r²SCAN run on YScGa2 (Amm2) finished: worst-axis resistivity scaling figure of merit ρ_0 × λ = 25.7 ×10⁻¹⁶ Ω m², charge-current spin polarization P_j = 25 %